Compound, Symmetry, Method, Remark, Result
SrLaAg2Ge2, P-3m1, vdW-DF-cx, doubtful: it relaxed to a cell whose proportions differ from the given one's by over 8%, unit cell volume 145.4 Å³; number of formula units Z 1
SrMg2Te3, P-3m1, optB88-vdW, -, unit cell volume 182.2 Å³; number of atoms in the cell 6; volume per atom 30.36 Å³
SnGe3Se3Te, Amm2, HSE06, -, unit cell volume 400.2 Å³; number of formula units Z 2; volume per atom 25.01 Å³
Mg2GeSiO6, R3, PBEsol, -, "unit cell volume (hexagonal axes, 30 atoms) 278.9 Å³"
PtAgBi6, R-3, r2SCAN+rVV10, -, "unit cell volume (hexagonal axes, 24 atoms) 679.7 Å³"
Ni2ReTe6, P-31m, LDA, -, unit cell volume 202.5 Å³; number of formula units Z 1; volume per atom 22.50 Å³
MnCa4S5, P-6m2, SevenNet-l3i5 (machine-learned potential), -, unit cell volume (20 atoms) 538.2 Å³
Au2CuAl, P4/mmm, PBEsol, -, unit cell volume (Z = 1) 59.77 Å³
SnGe9, Imm2, r2SCAN, -, unit cell volume 479.4 Å³; number of formula units Z 2
KLaZrSnO6, I4/mmm, SevenNet-0 (machine-learned potential), -, unit cell volume 567.7 Å³; number of formula units Z 4
sursassite Mn2Al3Si3O11(OH)3, -, PBE0, -, unit cell volume (50 atoms) 455.5 Å³; volume per atom 9.110 Å³
USiS, P4/nmm, HSEsol, -, unit cell volume 116.6 Å³; number of formula units Z 2